| compound | symmetry | case | method | remark | result |
|---|---|---|---|---|---|
| cubic Cd3BeSe4 | P-43m | In_Cd | DD-RSH-CAM | - | ε(+/0) − Ev 2.58 eV; Ec − ε(+/0) 0.02 eV |
| Ag2Al2TeSe3 | C2 | N on Te's site | r²SCAN+rVV10 with HSE06 band edges | - | ε(0/−) − Ev 0.09 eV; Ec − ε(0/−) 2.10 eV |
| devitrite (Na2Ca3Si6O16) | - | Al_Si, crystallographic site 2i, (x, y, z) = (0.11, 0.9, 0.86) | r²SCAN with HSE06 band edges | further charges may be stable | ε(0/−) − Ev 2.03 eV; Ec − ε(0/−) 4.06 eV |
| monoclinic tetraboron carbide | Cm | H_i | HSE06 | - | ε(+/−) − Ev 2.32 eV; Ec − ε(+/−) 1.47 eV |
| hexagonal boron nitride | - | Si_i | DD-RSH-CAM | - | ε(−/2−) − Ev 5.52 eV; Ec − ε(−/2−) 1.22 eV |
| Sc2(CN2)3 | R-3c | interstitial N | HSE06 | - | ε(+/−) − Ev 2.59 eV; Ec − ε(+/−) 2.08 eV; ε(−/3−) − Ev 3.20 eV; Ec − ε(−/3−) 1.47 eV |
| In3AlP4 | P-43m | In vacancy | HSE06 | - | ε(3+/+) − Ev 0.49 eV; Ec − ε(3+/+) 1.51 eV |
| tetragonal SrCuSeF | P4/nmm | V_Cu | r²SCAN with HSE06 band edges | - | ε(0/−) − Ev 0.11 eV; Ec − ε(0/−) 2.38 eV |
| rhombohedral ZnGaAsS | R3m | F_S | r²SCAN with HSE06 band edges | - | ε(+/−) − Ev 1.08 eV; Ec − ε(+/−) 0.84 eV |
| Rb2TbYO4 | P-3m1 | Mg on Tb's site | HSE06 | further charges may be stable; 4f levels left out | ε(+/−) − Ev 1.05 eV; Ec − ε(+/−) 4.26 eV |
| Hf2Si2N2O5 glass | - | B_Si, mean across sites | r2SCAN | the same calculation in HSE06 failed its lab check in oxides; a learned potential made the glass | ε(0/−) − Ev 0.41 eV |
| amorphous HfAl2O5 | - | N on O's site, mean over sites | r2SCAN | the same calculation in HSE06 failed its lab check; a learned potential made the glass | ε(+/0) − Ev 0.65 eV; ε(0/−) − Ev 1.34 eV; ε(+/−) − Ev 0.99 eV |
| monoclinic Ga4TiO8 | C2/m | H_i | DD-RSH-CAM | further charges may be stable | ε(+/0) − Ev 4.34 eV; Ec − ε(+/0) 1.51 eV |
| bixbyite indium sesquioxide | Ia-3 | nearest-neighbor N_O–Zn_In pair | PBE0 | at or just beyond a band edge in HSE06 | ε(−/2−) − Ev 3.17 eV; Ec − ε(−/2−) 0.13 eV |
| SiO2 glass | - | Hf_Si, mean across sites | r2SCAN | the same calculation in HSE06 failed its lab check; a learned potential made the glass; only 2 of 6 sites gave a value | ε(+/0) − Ev -0.30 eV |
| Cd3ZnTe4 | P-43m | F on Te's site | HSE06 | - | ε(+/−) − Ev 1.30 eV; Ec − ε(+/−) 0.41 eV |
| cubic carbon | Fd-3m | nearest-neighbor Ge_C–V_C pair | r2SCAN | - | ε(+/0) − Ev 0.19 eV; ε(0/−) − Ev 1.52 eV; ε(−/2−) − Ev 2.37 eV |
| monoclinic GaAl7N8 | Cm | N_Al, 4b site (0.25, 0.25, 0.5) | r²SCAN with HSE06 band edges | further charges may be stable | ε(−/3−) − Ev 3.93 eV; Ec − ε(−/3−) 1.30 eV |
| tetragonal strontium titanium oxide | P4mm | Ti_Sr | r²SCAN with HSE06 band edges | further charges may be stable; By its imaginary polar vibration the perfect crystal would distort at 0 K, and these numbers are for the undistorted form | ε(2+/+) − Ev 2.60 eV |
| rhombohedral CdGa4P4S | R3m | F_S | HSE06 | further charges may be stable | ε(+/−) − Ev 1.32 eV; Ec − ε(+/−) 1.04 eV |
| cubic Cd3ZnS4 | P-43m | S_Zn | DD-RSH-CAM | - | ε(0/−) − Ev 2.12 eV; Ec − ε(0/−) 0.81 eV; ε(−/2−) − Ev 2.60 eV; Ec − ε(−/2−) 0.33 eV |
| cubic hafnium disulphide | Fd-3m | Hf_i | r²SCAN with HSE06 band edges | Its formation energy is below zero at every Fermi level, so either the crystal takes up this defect in bulk, or a competing phase that would limit it isn't listed | ε(4+/3+) − Ev 1.36 eV; Ec − ε(4+/3+) 0.07 eV; ε(3+/2+) − Ev 1.40 eV; Ec − ε(3+/2+) 0.04 eV; ε(2+/+) − Ev 1.42 eV; Ec − ε(2+/+) 0.02 eV |
| monoclinic Y2O3 | C2/m | O vacancy, site 4i at 0.03 0 0.66 | r²SCAN with HSE06 band edges | further charges may be stable | ε(2+/+) − Ev 3.69 eV; Ec − ε(2+/+) 1.91 eV; ε(+/0) − Ev 4.37 eV; Ec − ε(+/0) 1.24 eV; ε(0/−) − Ev 5.12 eV; Ec − ε(0/−) 0.49 eV |
| monoclinic Mg2NbN3 | C2/c | magnesium-site vanadium | HSE06 | - | ε(3+/2+) − Ev 0.50 eV; Ec − ε(3+/2+) 1.80 eV; ε(2+/+) − Ev 1.16 eV; Ec − ε(2+/+) 1.14 eV |